LaZnB5O10 [P21/c, No. 14], (10-2) surface plane, LaO-terminated, with BO beneath by r2SCAN meta-GGA => filled surface states above valence top 0.24 eV, empty surface states below conduction bottom 0.44 eV, tensile surface stress averaged over directions 0.9 N/m